{"formula": "Ta2MoBSb", "sg": "Cmcm", "xc": "r²SCAN+rVV10", "volume of the unit cell (Z = 4) [Å³]": 347.8}
{"formula": "MoHg3O4", "sg": "P2/c, #13", "xc": "r²SCAN+rVV10", "volume of the unit cell (Z = 2) [Å³]": 276.0}
{"formula": "Rh2Sb", "sg": "Fm-3m", "xc": "PBEsol", "volume of the unit cell (12 atoms) [Å³]": 212.0}
{"formula": "In4Sb3As", "sg": "P-43m, #215", "xc": "LDA", "volume of the unit cell (8 atoms) [Å³]": 257.5, "volume per atom [Å³]": 32.19}
{"formula": "Al2AgBr8", "sg": "C2/m, #12", "xc": "r²SCAN+rVV10", "volume of the unit cell (22 atoms) [Å³]": 691.9}
{"formula": "SiIF7", "sg": "P-1, #2", "xc": "r²SCAN+D4", "volume of the unit cell [Å³]": 296.6, "number of formula units Z": 2}
{"formula": "Rh3SnBi2", "sg": "Cmcm", "xc": "r2SCAN", "volume of the unit cell [Å³]": 487.9, "number of formula units Z": 4}
{"formula": "VZr3N4", "sg": "Cmmm, #65", "xc": "PBEsol", "volume of the unit cell (16 atoms) [Å³]": 177.0}
{"formula": "Cd2BiTlO6", "sg": "P21/c, #14", "xc": "r2SCAN", "volume of the unit cell (20 atoms) [Å³]": 269.6}
{"formula": "TaH", "sg": "Cccm, #66", "xc": "PET-OMAD-S (machine-learned potential)", "volume of the unit cell [Å³]": 80.06, "number of formula units Z": 4}
{"formula": "Y5Ir4Ni", "sg": "P4/mmm", "xc": "r²SCAN+rVV10", "volume of the unit cell (Z = 1) [Å³]": 195.5, "volume per atom [Å³]": 19.55}
{"formula": "MnMgSeTe", "sg": "Pm, #6", "xc": "MACE-MPA-0 (machine-learned potential)", "volume of the unit cell (Z = 1) [Å³]": 92.94}
{"formula": "Cr6O", "sg": "P-31m, #162", "xc": "PET-OMAD-S (machine-learned potential)", "volume of the unit cell (Z = 1) [Å³]": 74.45}
{"formula": "A15 Nb3Ge", "sg": "Pm-3n, #223", "xc": "r2SCAN", "volume of the unit cell [Å³]": 136.3, "number of atoms in the cell": 8, "volume per atom [Å³]": 17.04}
{"formula": "CrSBr", "sg": "P-3m1, #164", "xc": "r²SCAN+rVV10", "volume of the unit cell (6 atoms) [Å³]": 127.4}
{"formula": "HfNa2Br2I4", "sg": "C2/m, #12", "xc": "PBEsol", "volume of the unit cell [Å³]": 657.1, "number of atoms in the cell": 18, "volume per atom [Å³]": 36.51}
{"formula": "HgBaGe", "sg": "P63/mmc, #194", "xc": "r2SCAN", "volume of the unit cell [Å³]": 182.6, "number of atoms in the cell": 6}
{"formula": "Fe3CoMn2", "sg": "P-3m1, #164", "xc": "MEAM (force field)", "volume of the unit cell (Z = 1) [Å³]": 70.86}
{"formula": "RbSb4F13", "sg": "I4/m", "xc": "r²SCAN+D3", "volume of the unit cell (Z = 2) [Å³]": 581.8}
{"formula": "AgCoAs", "sg": "P4/nmm, #129", "xc": "r²SCAN+rVV10", "volume of the unit cell [Å³]": 90.66, "number of atoms in the cell": 6}
{"formula": "Eu4CaF10", "sg": "Immm, #71", "xc": "r2SCAN", "volume of the unit cell (Z = 2) [Å³]": 471.9}
{"formula": "Fe2Sr3O5Br2", "sg": "I4/mmm, #139", "xc": "HSE06+D3", "volume of the unit cell [Å³]": 384.2, "number of atoms in the cell": 24}
{"formula": "Al2Hg2MgCa", "sg": "C2/m, #12", "xc": "PBEsol", "volume of the unit cell [Å³]": 255.8, "number of formula units Z": 2, "volume per atom [Å³]": 21.32}
{"formula": "Ba2SiS4", "sg": "Pnma, #62", "xc": "r2SCAN", "volume of the unit cell [Å³]": 743.1, "number of atoms in the cell": 28}
{"formula": "Zn3Hg2MgCaS7", "sg": "Cm, #8", "xc": "HSE06", "volume of the unit cell (Z = 2) [Å³]": 653.6}
{"formula": "MoV", "sg": "Pm-3m, #221", "xc": "r2SCAN", "volume of the unit cell [Å³]": 28.65, "number of formula units Z": 1}
{"formula": "LuY3Ba4O10", "sg": "Cm, #8", "xc": "PBEsol", "volume of the unit cell (Z = 2) [Å³]": 645.9}
{"formula": "ZrSrO3", "sg": "Pnma, #62", "xc": "rigid-ion Morse (force field)", "volume of the unit cell [Å³]": 280.5, "number of formula units Z": 4, "volume per atom [Å³]": 14.03}
{"formula": "MgLiNaTe2", "sg": "Cm, #8", "xc": "r2SCAN", "volume of the unit cell [Å³]": 281.9, "number of formula units Z": 2}
{"formula": "AlAgGeSe4", "sg": "I-4, #82", "xc": "WC", "volume of the unit cell (14 atoms) [Å³]": 340.7}
{"formula": "wurtzite HgS", "xc": "optB86b-vdW", "volume of the unit cell (4 atoms) [Å³]": 105.3, "volume per atom [Å³]": 26.32}
{"formula": "PbSn3Co2", "sg": "Fmm2, #42", "xc": "HSE06", "volume of the unit cell (24 atoms) [Å³]": 439.4, "volume per atom [Å³]": 18.31}